trigonal BaIrV$_2$O$_8$ [P-3, no. 147]
functional: DFT (r2SCAN)
energy above the hull (EAH): 59 meV atom⁻¹
E$_{coh}$ per atom: 5.75 eV/atom
density: 5.26 g/cm3
ΔH$_f$ (incl. SOC): -2.326 eV/atom

TlNbOBr4 [C2]
functional: r2SCAN+rVV10
energy above the hull (EAH): 0.0 meV atom⁻¹
E$_{coh}$ per atom: 3.97 eV/atom
density: 5.55 g/cm3
ΔH$_f$ (incl. SOC): -1.390 eV/atom

triclinic C$_{13}$H$_{16}$BF$_2$NO$_3$ [P1, no. 1]
functional: r2SCAN+rVV10
energy above the hull (EAH): 187 meV atom⁻¹
E$_{coh}$ per atom: 4.89 eV/atom
density: 1.43 g/cm3

monoclinic Ba$_2$CeUS$_6$ [P2$_1$/c, no. 14]
functional: r2SCAN+rVV10
energy above the hull (EAH): 0.0 meV atom⁻¹
E$_{coh}$ per atom: 5.53 eV/atom
density: 4.95 g/cm3
ΔH$_f$ (incl. SOC): -2.213 eV/atom